Simulation summary

r2SCAN+U predicts that the cobalt manganese oxide Co2Mn3O8 (Pmn21) has a bulk elastic modulus of 165 GPa.
DFT-r2SCAN predicts that ZnSrOSe (P63mc) has a bulk elastic modulus of 62 GPa.
SevenNet-0 (machine-learned potential) gives Hf3TiCr2Si4 (Amm2) a bulk elastic modulus of 164 GPa.
DFT-r2SCAN predicts that Na3Mn4Te6 (C2/m) has a bulk elastic modulus of 19 GPa.
r2SCAN+rVV10 gives SnRbSe2S (P-1) a bulk elastic modulus of 21 GPa.
MACE-MPA-0+D3(BJ) (machine-learned potential) predicts that HfZr3S6Se2 (R-3m) (on the lattice of TiZr3S6Se2) has a bulk elastic modulus of 56 GPa.
DFT-r2SCAN predicts that BaRh2Si2 (P21/c) has a bulk elastic modulus of 111 GPa.
DFT-r2SCAN gives Ni2Pt4Cu3 intermetallic (C2/m) a bulk elastic modulus of 212 GPa.
PET-OMAD-S (machine-learned potential) gives the cesium aluminum telluride CsAlTe2 (C2) (remark: doubtful) a bulk elastic modulus of 6 GPa.
r2SCAN+rVV10 gives Sb2TeSe2 (R3m) a bulk elastic modulus of 34 GPa.
r2SCAN+rVV10 gives alpha-CuH4P2O4 a bulk elastic modulus of 23 GPa.
DFT-r2SCAN gives Mn2Ni intermetallic (Pnma) a bulk elastic modulus of 114 GPa.
r2SCAN+rVV10 predicts that Ba3P14 (P21/c) has a bulk elastic modulus of 26 GPa.
DFT-r2SCAN predicts that Sc3Co2In3 (Immm) has a bulk elastic modulus of 82 GPa.
SevenNet-0 (machine-learned potential) predicts that Pb2Ca6NF (Fm-3m) has a bulk elastic modulus of 36 GPa.
DFT-r2SCAN predicts that C2H6TeI2 (C2/c) has a bulk elastic modulus of 4 GPa.